Computed values

PbHf₂SiO₈ (P3m1) was studied in SevenNet-0 (machine-learned potential), where its cell volume V (Z = 1) equals 336.0 Å³ and its volume per atom equals 28.00 Å³. Within PBEsol, PtNiGa (C2/m) is found to have a cell volume V of 157.2 Å³, a number of atoms in the cell of 12 and a volume per atom of 13.10 Å³. HfVCS (P-6m2) was studied in vdW-DF2, where its cell volume V (8 atoms) equals 112.9 Å³. Within r2SCAN, Ti₂ReAl (Pmma) is found to have a cell volume V of 124.1 Å³ and a number of formula units Z of 2. Within HSE06, Cs₂RbAsF₆ (Fm-3m) is found to have a cell volume V (40 atoms) of 857.1 Å³ and a volume per atom of 21.43 Å³. Within PET-OMat-S (machine-learned potential), SiSn (P6₃mc) is found to have a cell volume V of 112.0 Å³, a number of formula units Z of 2 and a volume per atom of 28.00 Å³. Within optB88-vdW, Lu3SeS2 (P-3m1) is found to have a cell volume V (Z = 1) of 122.4 Å³. Within PBE, Na₆NP (P-6m2) is found to have a cell volume V of 164.4 Å³ and a number of formula units Z of 1.